compound & symmetry & system & functional & result \\
\hline
ZnMoN2 & P63mc & - & r2SCAN meta-GGA & energy above hull 8 meV/atom; cohesive energy 4.60 eV/atom; density 7.49 g/cm³ \\
tetragonal In$_{5}$Pd$_{4}$Ir & P4/mmm & 193Ir Mössbauer parameters & r2SCAN meta-GGA & isomer shift against Ir metal (Ir) -1.44 mm/s \\
orthorhombic RuCaO$_{4}$ (010) surface & Pbcn & - & r2SCAN meta-GGA & surface energy 0.69 J/m² \\
orthorhombic Sn$_{2}$CaSb$_{2}$ & Cmcm & - & r2SCAN+rVV10 & absorption of a small sphere in water (400 to 700 nm) 11 μm²/μm³; absorption of a small sphere in water (700 to 1350 nm) 2.7 μm²/μm³ \\